Calculated properties

According to r²SCAN, Yb(HF)(BF4)2F in P2_1/m, No. 11 has a ⟨V_Bader⟩(Yb) of 11.5 Å^3, a ⟨V_Bader⟩(B) of 1.0 Å^3, a ⟨V_Bader⟩(H) of 0.9 Å^3 and a ⟨V_Bader⟩(F) of 13.7 Å^3.